Computed values

With PET-OMAD-S (machine-learned potential), we obtain for HfTaC2 (space group P4/nmm) a volume of the unit cell of 92.16 Å³ and a number of formula units Z of 2.
With DFT-r2SCAN, we obtain for Ba$_{2}$GdCmO$_{6}$ (space group Fm-3m) a volume of the unit cell (40 atoms) of 670.8 Å³ and a volume per atom of 16.77 Å³.
With DFT-r2SCAN, we obtain for Ac5Bi2O10Cl (space group C2/m) a volume of the unit cell (Z = 2) of 704.2 Å³.
Calculations on divanadium hydride (V$_{2}$H) (space group I4$_{1}$/amd) with DFT-PBEsol yield a volume of the unit cell of 223.1 Å³ and a number of atoms in the cell of 24.